Simulation summary

Crystal; Method; Remark; Result
orthorhombic GdAlO3(100)/orthorhombic Y3TaO7(100); r2SCAN+rVV10 with HSE06 band edges; 4f levels left out; "valence band lineup (GdAlO3 measured from Y3TaO7) -0.195 eV; conduction band lineup (GdAlO3 measured from Y3TaO7) 1.58 eV"
tetragonal CuAlS2(110)/hexagonal CdS(11-20); r2SCAN+rVV10 with HSE06 band edges; -; "valence band lineup (CuAlS2 measured from CdS) 0.845 eV; conduction band lineup (CuAlS2 measured from CdS) 1.79 eV"
stannite Ag2ZnSnS4(001)/tetragonal PdSe(001); r2SCAN+rVV10 with HSE06 band edges; -; "valence band lineup (Ag2ZnSnS4 measured from PdSe) -0.28 eV; conduction band lineup (Ag2ZnSnS4 measured from PdSe) 0.14 eV"
F-43m InSb(110) on Pbcn AlTaO4(010); r2SCAN+rVV10 with HSE06 band edges; -; "valence band lineup (InSb measured from AlTaO4) 2.96 eV; conduction band lineup (InSb measured from AlTaO4) -1.94 eV"